Simulation summary

1. Sc₄FeGa₃ in P4/mmm: r²SCAN convex hull distance ΔE_hull 77 meV per atom, crystal binding energy relative to isolated atoms 4.16 eV/atom, electronic density of states at the Fermi level N(EF) 0.56 per eV per atom, unenhanced Sommerfeld coefficient γ 10.48 mJ/(mol K²), crystal density 5.10 g/cm³
2. Gd₃CoNi in C2/m: r²SCAN convex hull distance ΔE_hull 19 meV per atom, crystal binding energy relative to isolated atoms 4.43 eV/atom, electronic density of states at the Fermi level N(EF) 0.79 per eV per atom, unenhanced Sommerfeld coefficient γ 9.35 mJ/(mol K²), crystal density 8.41 g/cm³
3. Ba₂Zn₅Sn₃ in Ibam: r²SCAN convex hull distance ΔE_hull 26 meV per atom, crystal binding energy relative to isolated atoms 2.54 eV/atom, electronic density of states at the Fermi level N(EF) 0.33 per eV per atom, unenhanced Sommerfeld coefficient γ 7.7 mJ/(mol K²), crystal density 6.49 g/cm³, E_form (SOC) -0.424 eV/atom
4. TiNi in P31m: r²SCAN convex hull distance ΔE_hull 28 meV per atom, crystal binding energy relative to isolated atoms 5.04 eV/atom, electronic density of states at the Fermi level N(EF) 0.72 per eV per atom, unenhanced Sommerfeld coefficient γ 3.40 mJ/(mol K²), crystal density 6.64 g/cm³; vs observed: TiNi (austenite, Pm-3m): density 6.45 g/cm³
5. CaRh₄Si₃ in P4/mmm: r²SCAN convex hull distance ΔE_hull 39 meV per atom, crystal binding energy relative to isolated atoms 5.68 eV/atom, electronic density of states at the Fermi level N(EF) 0.34 per eV per atom, unenhanced Sommerfeld coefficient γ 6.32 mJ/(mol K²), crystal density 7.07 g/cm³
6. Cs2LaUS4 in P2/m: r²SCAN+rVV10 convex hull distance ΔE_hull 4 meV per atom, crystal binding energy relative to isolated atoms 4.99 eV/atom, electronic density of states at the Fermi level N(EF) 0.07 per eV per atom, unenhanced Sommerfeld coefficient γ 1.36 mJ/(mol K²), crystal density 5.11 g/cm³, E_form (SOC) -1.961 eV/atom
7. Sc3BC3 in P4/mmm: r²SCAN convex hull distance ΔE_hull 0.0 meV per atom, crystal binding energy relative to isolated atoms 6.55 eV/atom, electronic density of states at the Fermi level N(EF) 0.28 per eV per atom, unenhanced Sommerfeld coefficient γ 4.62 mJ/(mol K²), crystal density 3.50 g/cm³
8. MgMn₂S₄ in I4₁/amd: r²SCAN convex hull distance ΔE_hull 61 meV per atom, crystal binding energy relative to isolated atoms 3.93 eV/atom, electronic density of states at the Fermi level N(EF) 0.27 per eV per atom, unenhanced Sommerfeld coefficient γ 4.41 mJ/(mol K²), crystal density 3.23 g/cm³